Computed values

InCuS₂ [P3m1] | WC | unit cell volume (Z = 1) 76.94 Å³
Ta₂GaB [P6₃/mmc] | HISS+SOC | unit cell volume (8 atoms) 117.6 Å³ | volume per atom 14.70 Å³
Ga₂SeTe₂ [Cm] | r2SCAN meta-GGA | cell volume V (10 atoms) 302.6 Å³
LaTa₂Ge₂ [I4/mmm] | r2SCAN+rVV10 | unit cell volume (Z = 2) 205.0 Å³
Lu₃AlO₆ [Cm] | DFT (PBE) | volume of the conventional unit cell (20 atoms) 280.1 Å³
Rh₇In [Fm3̄m] | PET-OMat-S (machine-learned potential) | unit-cell volume (32 atoms) 470.4 Å³
Ta₆AgAu₃ [Amm2] | r2SCAN+SOC | volume of the conventional unit cell (Z = 2) 349.5 Å³
GdIr₃C [Pm3̄m] | PET-OMat-S (machine-learned potential) | unit cell volume (Z = 1) 75.11 Å³ | volume per atom 15.02 Å³